With r2SCAN meta-GGA, we obtain for PtSb on AlGaN2(0001) an interface energy of 1.64 J/m².
With r2SCAN meta-GGA, we obtain for YCoAl2 (space group Cmcm, orthorhombic) a real part of the dielectric function at 633 nm of 1.6 and an imaginary dielectric function ε_2(633 nm) of 18.